compound, space group, theory, remark, result
AlBP2, P-6m2, PBE+D3, -, unit-cell volume (Z = 1) 84.81 Å³; volume per atom 21.20 Å³
lead aluminum hafnium selenide PbAl2HfSe6, R-3, LAK, -, "unit-cell volume (hexagonal axes, Z = 3) 825.6 Å³; volume per atom 27.52 Å³"
chalcopyrite manganese germanium diarsenide, -, r2SCAN+rVV10, -, unit-cell volume (Z = 4) 370.4 Å³; volume per atom 23.15 Å³
sodium gold arsenide Na2AuAs, Cmcm, r2SCAN, -, unit-cell volume (Z = 4) 358.9 Å³
ordered Sn0.125Si0.1875Ge0.6875, Pm, SevenNet-l3i5 (machine-learned potential), -, unit-cell volume (16 atoms) 392.1 Å³; volume per atom 24.50 Å³
HfMoTiN3, Imm2, PET-OMat-S (machine-learned potential), -, unit-cell volume (Z = 2) 127.0 Å³
FeCoB2, Pmn21, PBE, -, unit-cell volume 62.95 Å³; number of atoms in the cell 8
C3Si3N8, Pm, PET-OMat-S (machine-learned potential), -, unit-cell volume 118.1 Å³; number of formula units Z 1; volume per atom 8.438 Å³
intermetallic Sc3RuGa2, P4/mmm, r2SCAN, -, unit-cell volume 107.2 Å³; number of formula units Z 1
GaCs2H3P4O14, P21/c, r2SCAN, -, unit-cell volume 679.7 Å³; number of atoms in the cell 48
MgSnO2, P4/nmm, PET-MAD-S 1.6 (machine-learned potential), -, unit-cell volume (Z = 2) 119.1 Å³
Zr2PdAl2, P4/mbm, r2SCAN, -, unit-cell volume (10 atoms) 184.5 Å³
aluminum gallium phosphide AlGaP2, P3m1, PBE, -, unit-cell volume 83.46 Å³; number of formula units Z 1
MgS, F-43m, PET-OMat-S+D3(BJ) (machine-learned potential), -, unit-cell volume (8 atoms) 178.0 Å³
indium aluminum nitride InAl2N3, Cmc21, PBEsol, -, unit-cell volume 285.2 Å³; number of atoms in the cell 24
intermetallic Mn2Bi, P4/nmm, HSE06, not the ground state; doubtful, unit-cell volume (Z = 2) 133.6 Å³
thallium manganese oxide Tl3MnO4, P63, r2SCAN+U, -, unit-cell volume (Z = 2) 335.2 Å³; volume per atom 20.95 Å³
KAsS2, R-3, r2SCAN+rVV10, -, unit-cell volume (hexagonal axes) 1973 Å³; number of formula units Z 18
WMoNb2V4S16, Amm2, rVV10, -, unit-cell volume 895.5 Å³; number of atoms in the cell 48
intermetallic NbPtIr4, F-43m, AM05, -, unit-cell volume 370.5 Å³; number of atoms in the cell 24
Ag8Pb, I4/mmm, r2SCAN, -, unit-cell volume 332.2 Å³; number of atoms in the cell 18
intermetallic Sc5Co4Pt, P4/mmm, PET-OMat-S (machine-learned potential), -, unit-cell volume (Z = 1) 158.1 Å³
titanium iridium oxide TiIrO4, Cmmm, MACE-MPA-0 (machine-learned potential), -, unit-cell volume (Z = 2) 133.1 Å³
beryllium telluride, F-43m, r2SCAN, -, unit-cell volume 182.0 Å³; number of atoms in the cell 8